Calculated properties

## Fe5Ni7 (space group C2/m, no. 12)
G0W0 from PBEsol results
G0W0/PBEsol hot-electron lifetime at 2 eV: 2.8 fs
PBEsol+G₀W₀ inelastic mean free path (IMFP) of 2 eV electrons: 1.5 nm
PBEsol+G₀W₀ inelastic mean free path (IMFP) of 5 eV electrons: 1.3 nm
inelastic lifetime τ of 2 eV holes from PBEsol-based G0W0: 2.2 fs
hole λ_inel (2 eV, G₀W₀ on PBEsol): 0.3 nm
IMFP of majority-spin electrons relative to minority-spin electrons at 2 eV (single-shot GW, PBEsol orbitals): 21.6